First-principles data

| Compound | Symmetry | Method | Result |
|---|---|---|---|
| AlGa3Ir4Y2 | P-4m2, no. 115 | DFT (r2SCAN) | bare intraband plasma frequency ħω_p 4.24 eV; minimum unscreened ħω_p over polarizations 3.64 eV; lowest plasmon energy ħω_pl 17.78 eV; solar absorptance of an opaque sample 42 %; luminous transmittance of a 10 nm thick film 21 %; width of the hyperbolic frequency range 0.00 eV |
| Sn2Ti3HfC2 | P3m1, no. 156 | DFT (r2SCAN) | bare intraband plasma frequency ħω_p 4.61 eV; minimum unscreened ħω_p over polarizations 3.03 eV; lowest plasmon energy ħω_pl 16.07 eV; solar absorptance of an opaque sample 47 %; luminous transmittance of a 10 nm thick film 25 %; width of the hyperbolic frequency range 0.00 eV |
| Al4InZn3Ba2 | P-4m2, no. 115 | DFT (r2SCAN) | bare intraband plasma frequency ħω_p 4.73 eV; minimum unscreened ħω_p over polarizations 3.69 eV; lowest plasmon energy ħω_pl 11.33 eV; plasmonic quality factor −ε1/ε2 at 633 nm 0.06; solar absorptance of an opaque sample 41 %; luminous transmittance of a 10 nm thick film 23 % |
| Al9Rh2Ca | P6/mmm, no. 191 | DFT (r2SCAN) | bare intraband plasma frequency ħω_p 3.65 eV; minimum unscreened ħω_p over polarizations 3.36 eV; lowest plasmon energy ħω_pl 15.80 eV; solar absorptance of an opaque sample 44 %; luminous transmittance of a 10 nm thick film 12 %; width of the hyperbolic frequency range 0.00 eV |